Computed values

crystal  space group  system  theory  remark  result
Y3Ag3ZrSe8  R-3m  -  r²SCAN+rVV10  -  modulus of rigidity 18.7 GPa; Young's modulus 50.6 GPa; Poisson coefficient 0.35; mass per unit volume 5.84 g/cc; bulk modulus −V(∂P/∂V) 56.1 GPa; AU 2.3
NaO4SiY  #62  -  r2SCAN  -  maximum directional lattice thermal conductivity at 300 K from the Boltzmann transport equation with r2SCAN 6.41 W/(m·K)
Al4GeNi15  #123  -  r2SCAN  -  principal component of the electric field gradient at the germanium site 0.81 ×10²¹ V/m²; asymmetry parameter of the electric field gradient at Ge 0.00; magnitude of CQ(Ge) 3.84 MHz; highest NQR transition frequency for Ge 0.640 MHz
BiO8PuY2  #65  -  r²SCAN+U  -  E_above_hull 100 meV atom⁻¹; mass per unit volume 7.23 g/cc
rhombohedral NiS  -  (11-20) surface plane, 4.7-Å-thick slab  PBEsol  -  E_surf 0.9 J/m2
F3NbO  #63  O_i defect  r²SCAN+rVV10 with HSE06 band edges  -  ZPL energy for electron capture by the +1 charge state 2.15 eV; E_rel (e⁻ capture at q = +1) 1.69 eV; average phonon energy for electron capture in charge state +1 70 meV; lower limit on the Huang–Rhys factor for electron capture by a center of charge +1 24.3; configuration-coordinate crossing-point barrier for electron capture by the +1 charge state 0.03 eV
CuNpO6Sr2  #12  -  r²SCAN+U  -  oxygen 2p occupation number per atom 4.9; occupied O 2p band centre relative to the VBM -2.66 eV
ordered Mg0.4Zn0.6Se  #119  -  r²SCAN+D4  -  one-third of the trace of the high-frequency dielectric tensor 5.431; long-wavelength refractive index n∞ averaged over polarisation directions 2.330; extraordinary minus ordinary refractive index -0.033
CaHgO2  #194  -  r2SCAN  -  hole effective mass mh* harmonically averaged over directions 1.243 m_e
AlN(10-10) contacted by TiRe  -  -  r²SCAN with HSE06 band edges  this method failed its lab check  Schottky barrier height for electrons 2.41 eV; Schottky barrier height for holes 3.20 eV
FePd(101)/Ta2O5(100) stack  -  -  r²SCAN+rVV10  -  smallest cross-interface atomic separation 1.94 Å; interface dipole Δ -0.33 eV
melt-quenched amorphous 59.7SiO2-29.8CaO-10.5La2O3 (mol%)  -  -  r²SCAN+rVV10  a learned potential made the glass  mean Z*_Ca 2.40 e; mean Z*_La 3.92 e; mean Z*_O -1.88 e; mean Z*_Si 3.11 e
BaGdKO6W  #216  -  r2SCAN  the magnetic order is undecided  net spin moment 0.7 μB per atom
BiCa2LiSe4  #10  -  r²SCAN shifted to the HSE06 gap + spin-orbit coupling  -  RI at 589 nm (49° from the c axis) 3.34; refractive index along the b axis at 589 nm 3.46; refractive index at 589 nm for light polarized at 30° to a 3.68
AlGaPtRu  #216  -  r2SCAN  -  ρ(300 K) 10 micro-ohm cm
KAlH2  Cmcm  -  r²SCAN shifted to the HSE06 gap  -  calculated absorption edge offset above Eg 0.00 eV; E_onset (direct absorption, α = 10/μm) 1.89 eV; theoretical maximum power conversion efficiency of a 0.5 μm thick solar cell from direct absorption 27.6 %
Au3Sr2  #63  -  r2SCAN  -  plasma energy 3.95 eV; √⟨v_F²⟩ 6.46 ×10⁵ m/s; interconnect figure of merit ρλ 21.8 ×10⁻¹⁶ Ω m²; minimum unscreened plasma frequency 3.54 eV; maximum Drude plasma frequency 4.36 eV; ρ × λ (best axis) 18.1 ×10⁻¹⁶ Ω m²
InS(010)/AgScSe2(10-12) stack  -  -  r²SCAN+rVV10  -  separation work 0.976 J/m2; smallest cross-interface atomic separation 2.44 Å; interface dipole Δ 1.50 eV
Al5IrMg  #123  -  r2SCAN  -  nearest-neighbour Ir–Al distance 2.52 Å; first-neighbor distance r(Al–Al) 2.69 Å; nearest-neighbour Mg–Al distance 2.86 Å
La2NiP  #62  -  SevenNet-0 (machine-learned potential)  -  formation energy -0.9 eV per atom
Cd2Ga4SnGeP8  P-42m  temperature: 300  Boltzmann equation in PET-MAD, on a structure that the potential relaxed and DFT didn't  -  isotropic average of the lattice thermal conductivity κl at 300 K from MLP-based BTE calculations 20.48 W/(m·K); κph at 300 K along the most thermally conductive direction, from the BTE using a machine learning potential (MLP) 21.62 W/(m·K); Boltzmann-transport lattice thermal conductivity κl along the poorest-conducting direction at 300 K from a machine-learned force field 18.20 W/(m·K); ratio of largest to smallest principal lattice thermal conductivity at 300 K from the phonon Boltzmann equation with a machine-learnt potential 1.19; mean lattice contribution to the thermal conductivity at 300 K with all elements monoisotopic (Boltzmann equation, machine-learnt potential) 22.95 W/(m·K); average phonon linewidth-to-frequency ratio at 300 K from the Boltzmann transport equation with a machine-learned interatomic potential 0.45 %
CaIr2Si2  #129  -  r2SCAN  -  bare Drude plasma energy 4.22 eV; lowest unscreened intraband plasma energy over electric-field directions 2.24 eV; energy of the lowest plasmon mode 19.13 eV; plasmonic quality factor −ε1/ε2 at 633 nm 0.25; absorptance averaged over the solar spectrum in the opaque limit 40 %; visible light transmittance of a 10 nm film 33 %
BaSr2HfSn2O9  P3m1  -  PBEsol  -  minimum optical phonon frequency ω_min at the Γ point (imaginary modes negative) -121.5 cm⁻¹
AgCaNSr2  #123  -  r²SCAN+rVV10  -  bulk resistivity times mean free path along the axis where the product is largest 22.6 ×10⁻¹⁶ Ω m²